DFT results

At the r2SCAN+rVV10 with HSE06 band edges level, the Zr$_\text{Y}$ defect in Rb$_2$YScTe$_4$ [P2/m] shows an emission width at 300 K (hole capture at charge 0) of 0.28 eV.